Computed values

When SmPd5Cu4 intermetallic (Cmmm) is calculated with r²SCAN, the r2SCAN electron-phonon resistivity at 300 K in the lowest-resistivity direction is 9.97 μΩ·cm, the maximum-to-minimum directional resistivity ratio from the r²SCAN functional is 1.19, the phonon-limited resistivity at 77 K from the Ziman formula (r2SCAN) is 2.02 μΩ·cm, the temperature coefficient of resistivity (TCR) due to electron-phonon scattering at 300 K, calculated with r2SCAN is 0.353 % per K, the τ_Drude (300 K, r2SCAN) is 32.0 fs and the r2SCAN plasma frequency is 3.71 eV.